Formula & Space group & Functional & Result \\
\hline
beta-FeSO$_4$ & - & r²SCANh & unit cell volume 282.5 Å³; number of formula units Z 4 \\
NbSiAs & P4/nmm, no. 129 & PET-OMAD-S (machine-learned potential) & unit cell volume 95.25 Å³; number of formula units Z 2 \\
magnesium zinc oxide MgZnO$_2$ & P3m1, no. 156 & PET-OMAD-S+D3(BJ) (machine-learned potential) & unit cell volume 46.47 Å³; number of formula units Z 1; volume per atom 11.62 Å³ \\
ZnSn2 & Fm-3m & r²SCAN & unit cell volume 299.0 Å³; number of atoms in the cell 12 \\
AlTaCSi & R3m & r²SCAN & unit cell volume (hexagonal axes) 157.7 Å³; number of formula units Z 3 \\
sodium copper manganese sulfide NaCuMnS$_2$ & Fdd2, no. 43 & r²SCAN & unit cell volume 773.6 Å³; number of formula units Z 8; volume per atom 19.34 Å³ \\
In4GaP4As & Imm2 & MACE-MPA-0 (machine-learned potential) & unit cell volume 521.0 Å³; number of formula units Z 2 \\
Ti$_2$CuAlPt intermetallic & Amm2, no. 38 & PBEsol & unit cell volume (Z = 4) 288.1 Å³ \\
ZrMn$_4$ZnGa$_2$ intermetallic & I4$_1$/amd, no. 141 & r²SCAN & unit cell volume (32 atoms) 481.9 Å³ \\
ScOBr & Pmmn & rVV10 & unit cell volume (6 atoms) 123.0 Å³ \\
In2Ga3As5 & R3m & PET-MAD-S 1.6+D3(BJ) (machine-learned potential) & unit cell volume (hexagonal axes) 740.5 Å³; number of formula units Z 3 \\
PdNiGeSi & P4mm & PBEsol & unit cell volume 53.66 Å³; number of atoms in the cell 4; volume per atom 13.41 Å³ \\